Simulation summary

Crystal, Method, Remark, Valence-band offset (film minus the substrate) [eV], Conduction-band offset (film minus the substrate) [eV]
eulytine-type Bi4Ge3O12(110) with a C-type Gd2O3(110) overlayer, r²SCAN+rVV10 with HSE06 band edges, 4f levels left out, 0.164, 0.973
F-43m TiPtGe(110) on P21/m ZrS3(001), r²SCAN+rVV10 with HSE06 band edges, -, 1.45, 0.99